r²SCAN run on MoPd₆Pt (Amm2) finished: magnetization = 0.035 T, spin polarisation at the Fermi level = 12 %
r2SCAN+rVV10 run on BaYbPBr (R3m) finished: Ba 5d contribution to N(E_F) in states per eV per Ba atom = 0.054, Yb 5d contribution to N(E_F) in states per eV per Yb atom = 0.034, Yb 4f contribution to N(E_F) in states per eV per Yb atom = 3.05, P 3p contribution to N(E_F) in states per eV per P atom = 0.020, Br 4p contribution to N(E_F) in states per eV per Br atom = 0.005
r²SCAN run on Sr₃AuAl₃Si₂ (P-62m) finished: unscreened Drude plasma energy = 1.91 eV, lowest plasmon frequency = 13.19 eV, total solar absorptance of an opaque surface = 45 %, VLT (10 nm film) = 17 %, hyperbolic bandwidth = 0.00 eV, average interband ε₂ between 800 and 2500 nm = 21
r²SCAN run on TmAlB₄ (Pbam), neutral V_Tm, in the thulium-rich limit finished: E_f = 4.02 eV
r2SCAN+rVV10 run on cubic PdGa(100)/cubic Au(111) finished: work of separation = 2.14 J/m^2, closest atomic contact across the interface = 2.47 Å, V_CPD = -0.687 eV
GGA-PBEsol run on PtSe₂, Cl_Se in a sheet, Cl doping level: 4.17% finished: calculated widest band gap in the vicinity of the Fermi level = 1.133 eV, calculated HOMO-LUMO gap = 0.000 eV
r²SCAN run on SrRhPdSb₂ (P4/nmm) finished: average partial charge on strontium by Bader partitioning = 1.42 e, average partial charge on rhodium by Bader partitioning = -0.85 e, average partial charge on palladium by Bader partitioning = -0.57 e, average partial charge on antimony by Bader partitioning = 0.00 e
r²SCAN run on CoRu₃Ga₄ (P4/mmm) finished: n(Co 3d) per atom summed over filled states = 8.0, barycentre of the filled part of the Co 3d band referenced to the Fermi energy = -1.65 eV, n(Ru 4d) per atom summed over filled states = 7.5, barycentre of the filled part of the Ru 4d band referenced to the Fermi energy = -2.10 eV, n(Ga 4s) per atom summed over filled states = 1.0, barycentre of the filled part of the Ga 4s band referenced to the Fermi energy = -7.54 eV